Computed values

We ran r2SCAN+U on Co2Fe6VO8(PO4)3 [C2] and found that its unit cell volume is 729.0 Å³ and its number of atoms in the cell is 64.